Calculated properties

When the interface between TiN and α-Ga₂O₃ (112̄0) is calculated with DFT (r2SCAN), the interface energy is -1.17 J/m².